HSE06+D3 gives GeAsS3F (No. 12) a unit cell volume of 1063 Å³ and a number of formula units Z of 8.
PBEsol predicts that Cd3HgSe4 (No. 6) has a unit cell volume of 226.3 Å³, a number of formula units Z of 1 and a volume per atom of 28.29 Å³.
PBEsol gives Ag2SnSe3 (No. 36) a unit cell volume of 647.4 Å³ and a number of atoms in the cell of 24.
r2SCAN predicts that Li2CaTiO4 (No. 152) has a unit cell volume (24 atoms) of 283.0 Å³.
HSE06 gives CaY2ThO6 (No. 164) a unit cell volume (Z = 1) of 141.1 Å³.
PBEsol gives TiSi (No. 65) a unit cell volume (4 atoms) of 56.38 Å³.
PBE gives Zn4SeTe3 (No. 8) a unit cell volume of 444.8 Å³ and a number of formula units Z of 2.
PBEsol gives TaPtAl (No. 216) a unit cell volume (12 atoms) of 216.8 Å³.
PET-MAD-S 1.6 (machine-learned potential) predicts that ZrPtGe (No. 215) has a unit cell volume of 247.6 Å³ and a number of formula units Z of 4.
r2SCAN gives LaSc5SiSe3S2 (No. 8) a unit cell volume of 505.5 Å³ and a number of atoms in the cell of 24.
PET-MAD-S 1.6 (machine-learned potential) gives CsY2CuS4 (No. 63) a unit cell volume of 779.2 Å³ and a number of atoms in the cell of 32.
PET-OMat-S (machine-learned potential) gives ZnNi (R-3m) a unit cell volume (hexagonal axes) of 232.4 Å³ and a number of formula units Z of 9.
mBEEF gives CaMgPt2Al (I-4m2) a unit cell volume of 193.6 Å³ and a number of formula units Z of 2.
vdW-DF3-opt1 gives NaBiHf2O6 (No. 44) a unit cell volume of 262.1 Å³, a number of formula units Z of 2 and a volume per atom of 13.11 Å³.
rVV10 predicts that HfSnZrSe5Te (No. 8) has a unit cell volume of 499.2 Å³ and a number of formula units Z of 2.
PBEsol gives Cd2Zn4SeTe5 (No. 156) a unit cell volume of 345.5 Å³, a number of formula units Z of 1 and a volume per atom of 28.79 Å³.
r²SCAN+D3(BJ)-ATM predicts that Ca6Ga2O (No. 225) has a unit cell volume (Z = 4) of 908.5 Å³.
PBEsol gives zinc-blende CuCl a unit cell volume of 148.5 Å³ and a number of atoms in the cell of 8.
rev-vdW-DF2 predicts that AlBN2 (No. 164) has a unit cell volume (Z = 2) of 99.09 Å³.
r²SCAN+U gives FeOF (Cmcm) a unit cell volume of 295.2 Å³ and a number of formula units Z of 8.
r2SCAN predicts that Pu2Zr2O7 (No. 227) has a unit cell volume (Z = 8) of 1214 Å³.
r2SCAN predicts that K3TlF4 (I4/mmm) has a unit cell volume of 314.7 Å³ and a number of atoms in the cell of 16.
r2SCAN gives Ca2V2O7 (No. 12) a unit cell volume (Z = 2) of 323.4 Å³.
HSE06 gives LiMnFeF6 (No. 146) a unit cell volume (hexagonal axes) of 332.4 Å³ and a number of atoms in the cell of 27.
PBE gives SnGeTeSe (No. 1) a unit cell volume of 234.0 Å³, a number of atoms in the cell of 8 and a volume per atom of 29.25 Å³.
r²SCAN+rVV10 predicts that Li2CuSb (No. 194) has a unit cell volume (Z = 2) of 142.4 Å³.
M06-SX predicts that Cd3Hg3S2Se4 (No. 1) has a unit cell volume of 334.7 Å³, a number of atoms in the cell of 12 and a volume per atom of 27.89 Å³.
PET-MAD-S 1.6 (machine-learned potential) gives PtCu3 (No. 221) a unit cell volume of 50.05 Å³ and a number of atoms in the cell of 4.
LDA predicts that dioptase (CuSiO3·H2O) has a unit cell volume (hexagonal axes, 144 atoms) of 1365 Å³.
PBEsol gives TaPb2 (Fddd) a unit cell volume (48 atoms) of 1133 Å³ and a volume per atom of 23.60 Å³.
r2SCAN predicts that TaCo2Al (P4/mmm) has a unit cell volume of 50.28 Å³ and a number of formula units Z of 1.
r2SCAN gives MnRhAs (Pnma) a unit cell volume of 180.8 Å³ and a number of atoms in the cell of 12.